Simulation summary

| formula | space group | functional | result |
|---|---|---|---|
| AlBSb₂ | R3m | r2SCAN | unit cell volume (hexagonal axes) 569.4 Å³; number of atoms in the cell 24 |
| Hf₂Cu₃NaO₆ | C2/m | HSE06 | unit cell volume (Z = 2) 329.0 Å³ |
| Mg15CdTa8N24 | P1 | r2SCANh | unit cell volume 636.0 Å³; number of formula units Z 1 |
| Au₃Hf₅ | P4/mmm | r2SCAN | unit cell volume (8 atoms) 159.2 Å³; volume per atom 19.90 Å³ |
| Zn₄Sb₃PI₄ | Cm | rev-vdW-DF2 | unit cell volume 779.1 Å³; number of atoms in the cell 24 |
| NdPt2 | Fd-3m | rev-vdW-DF2 | unit cell volume (24 atoms) 466.6 Å³; volume per atom 19.44 Å³ |
| MgPb₃S₄ | P4/mmm | HSE06 | unit cell volume 198.1 Å³; number of atoms in the cell 8 |
| low quartz (SiO₂) | - | PET-MAD-S 1.6 (machine-learned potential) | unit cell volume (9 atoms) 113.8 Å³ |
| Pt₃NbTa | Cmcm | r2SCAN+D3(BJ) | unit cell volume (20 atoms) 315.9 Å³; volume per atom 15.79 Å³ |
| Pb3SnS4 | Cmmm | PBEsol | unit cell volume (16 atoms) 403.1 Å³; volume per atom 25.19 Å³ |
| ZrW2MoSe8 | Pmm2 | rev-vdW-DF2 | unit cell volume (12 atoms) 257.9 Å³ |
| Sn₂Cs₂Br₂Cl₃I | Amm2 | PBEsol | unit cell volume 736.3 Å³; number of formula units Z 2 |
| Ga₂In₃As₄Sb | Cm | r2SCAN | unit cell volume 549.7 Å³; number of atoms in the cell 20 |
| AlCuSr₂O₄ | Fmm2 | r2SCAN+rVV10 | unit cell volume (32 atoms) 475.2 Å³ |
| cubic ZnS | - | PBE | unit cell volume 161.4 Å³; number of formula units Z 4 |
| WO3 | Pm-3m | PBE | unit cell volume (Z = 1) 56.03 Å³ |
| CdHg2C3N6 | C2/m | PBEsol | unit cell volume 327.9 Å³; number of atoms in the cell 24; volume per atom 13.66 Å³ |
| AgSnBi | Fddd | PET-OMat-S (machine-learned potential) | unit cell volume (48 atoms) 1248 Å³ |
| CuAg₆ | Immm | r2SCAN | unit cell volume 231.0 Å³; number of formula units Z 2 |
| NbB₄ | C2/m | LDA | unit cell volume 88.64 Å³; number of formula units Z 2 |
| Cu12InGaSn2 | P-6m2 | r2SCAN | unit cell volume 216.6 Å³; number of formula units Z 1 |
| Ga8AlInAs10 | P-4 | GFN1-xTB (tight binding) | unit cell volume 478.0 Å³; number of formula units Z 1 |
| Al3GaAs4 | P-43m | GFN1-xTB (tight binding) | unit cell volume (8 atoms) 177.8 Å³; volume per atom 22.22 Å³ |
| Pd7In | Fm-3m | PET-MAD-S 1.6 (machine-learned potential) | unit cell volume 492.6 Å³; number of atoms in the cell 32 |
| SnGe₈Si | Cm | PBEsol | unit cell volume 471.1 Å³; number of formula units Z 2 |
| Al₃Ru₄Ge | Pmmm | HISS+SOC | unit cell volume 103.9 Å³; number of formula units Z 1 |
| NbVF6 | P63/mmc | r2SCAN+U | unit cell volume (16 atoms) 263.2 Å³ |
| hexagonal close-packed K | - | r2SCAN | unit cell volume (2 atoms) 153.0 Å³ |
| NiCo₂Ti₃Si₃ | Amm2 | MACE-MPA-0 (machine-learned potential) | unit cell volume (Z = 2) 234.7 Å³; volume per atom 13.04 Å³ |
| TiHf₃N₄ | R-3m | r2SCAN | unit cell volume (hexagonal axes) 266.2 Å³; number of atoms in the cell 24 |
| Sn₂SeTe₃ | Pm | PW91 | unit cell volume 198.7 Å³; number of atoms in the cell 6; volume per atom 33.12 Å³ |
| Ag₂Sr₇O₁₂ | R32 | r2SCAN | unit cell volume (hexagonal axes, Z = 3) 963.9 Å³ |